According to HSE06, Sn3Te2Se in R32 has a unit cell volume (hexagonal axes, Z = 3) of 542.4 Å³. At the PET-OMat-S (machine-learned potential) level, Zr2V3Mn in R-3m shows a cell volume (hexagonal axes) of 287.6 Å³ and a number of atoms in the cell of 18. At the SevenNet-0 (machine-learned potential) level, cubic perovskite lead metastannate in Pm-3m shows a volume of the conventional unit cell of 70.20 Å³ and a number of atoms in the cell of 5. At the r2SCAN+rVV10 level, Bi2RuO7 in P4mm shows a cell volume V (10 atoms) of 173.6 Å³. At the MACE-MPA-0 (machine-learned potential) level, HgMg6Te7 in I-4m2 shows a unit cell volume of 974.5 Å³, a number of formula units Z of 2 and a volume per atom of 34.81 Å³. At the r²SCAN level, cubic cesium calcium chloride shows a cell volume (5 atoms) of 158.0 Å³. At the HSEsol level, Mg11Hg4GeTe16 in Pmm2 shows a unit cell volume of 1072 Å³ and a number of atoms in the cell of 32. At the r2SCAN+U level, Bi2FeO2F4 in P21/c shows a cell volume V of 245.5 Å³ and a number of atoms in the cell of 18. At the r²SCAN level, NaAlH2 in C2/m shows a unit-cell volume (Z = 4) of 285.4 Å³. At the HISS level, Sc2AsSb in P4/mmm shows a volume of the unit cell of 91.69 Å³, a number of formula units Z of 1 and a volume per atom of 22.92 Å³. At the r2SCAN+U level, InV3O8 in P1 shows a unit cell volume of 148.8 Å³ and a number of formula units Z of 1. According to r²SCAN, Mg3CdHf4Pt6 in Pm has a unit cell volume of 261.6 Å³ and a number of formula units Z of 1. According to PBEsol, SrCaF4 in I4_1/amd has a cell volume of 349.8 Å³ and a number of formula units Z of 4. According to r²SCAN, Ru2MoGe in P4/mmm has a unit cell volume of 56.04 Å³, a number of formula units Z of 1 and a volume per atom of 14.01 Å³. According to r²SCAN, mercuric selenide in P3_221 has a conventional cell volume of 167.0 Å³ and a number of atoms in the cell of 6. At the r²SCAN level, V36Au12C25 in P31m shows a volume of the unit cell (73 atoms) of 817.6 Å³ and a volume per atom of 11.20 Å³. According to mBEEF, BaZn2SiGe in Imm2 has a unit cell volume of 213.9 Å³ and a number of formula units Z of 2. At the optB86b-vdW level, FeB-type YPt shows a conventional cell volume (8 atoms) of 174.2 Å³. According to SevenNet-0 (machine-learned potential), Sr8RuIr3 in Pm-3m has a unit cell volume (Z = 1) of 393.4 Å³. At the HSE06+D3(BJ) level, I2Br in P1 shows a conventional cell volume of 236.7 Å³, a number of formula units Z of 2 and a volume per atom of 39.45 Å³. According to r2SCAN+U, cadmium cobaltite spinel has a unit cell volume of 583.0 Å³ and a number of formula units Z of 8. At the rVV10 level, W4S5Se3 in P3m1 shows a unit cell volume of 235.1 Å³ and a number of formula units Z of 1. According to optB88-vdW, Ge5S3Te2 in C2/m has a cell volume V of 480.9 Å³ and a number of atoms in the cell of 20. At the r²SCAN level, FePt2Cu3 in Fddd shows a volume of the conventional unit cell of 625.9 Å³ and a number of formula units Z of 8.